Simulation summary

1. cubic Nb-Ir compound NbIr3 (space group No. 221): GGA-PBEsol DOS near EF (about ±0.2 eV) 0.394 states/eV per atom, Fermi-surface average of vF 6.114 10⁵ m/s
2. rhombohedral ordered NiGeS0.5Te1.5 (space group No. 160): r²SCAN DOS near EF (about ±0.2 eV) 0.394 states/eV per atom
3. hexagonal titanium bismuth sulfide (TiBiS2) (space group No. 187), in the unit cell of TiBiSe2: rSCAN DOS near EF (about ±0.2 eV) 0.311 states/eV per atom, Fermi-surface average of vF 6.990 10⁵ m/s, spin polarisation in the vicinity of the Fermi level 28.92 %, highest spin moment of any atom 0.709 μ_B
4. La2Ir4GaSn3 (space group P-4m2): vdW-DF-C09 DOS near EF (about ±0.2 eV) 0.675 states/eV per atom
5. rhombohedral InAsO2 (space group No. 166), in the unit cell of InScO2: r²SCAN-L DOS near EF (about ±0.2 eV) 0.176 states/eV per atom, Fermi-surface average of vF 9.084 10⁵ m/s
6. (110) cubic Mg-Fe-Rh-Pt compound MgFeRhPt surface (space group No. 216), thickness t = 4.3 Å: HSE DOS near EF (about ±0.2 eV) 0.358 states/eV per atom, spin polarisation in the vicinity of the Fermi level -43.77 %, highest spin moment of any atom 3.717 μ_B
7. orthorhombic Pt3GeSi2 (space group No. 21): GGA-PBEsol DOS near EF (about ±0.2 eV) 0.402 states/eV per atom, Drude ħω_p (rms average over x, y and z) 6.187 eV, direction-averaged ρλ 10.44 10⁻¹⁶ Ω m²
8. TaSnPtS6 (space group P3m1): rev-vdW-DF2 DOS near EF (about ±0.2 eV) 0.238 states/eV per atom
9. cubic strontium indium oxide (Sr6In2O) (space group No. 225): LDA DOS near EF (about ±0.2 eV) 1.239 states/eV per atom
10. (10-11) rhombohedral Ru-Pt compound Ru2Pt3 surface (space group No. 166), thickness t = 4.7 Å: HSE DOS near EF (about ±0.2 eV) 0.980 states/eV per atom
11. (100) tetragonal Au-Cu-In compound Au2CuIn surface (space group No. 139), thickness t = 6.3 Å: LDA DOS near EF (about ±0.2 eV) 0.324 states/eV per atom
12. MnCu2Al Heusler alloy (space group Fm-3m): TPSS DOS near EF (about ±0.2 eV) 0.328 states/eV per atom, Fermi-surface average of vF 7.650 10⁵ m/s, spin polarisation in the vicinity of the Fermi level -0.93 %, highest spin moment of any atom 3.449 μ_B; vs measured: ordered moment 4 μB (Heusler, for Mn)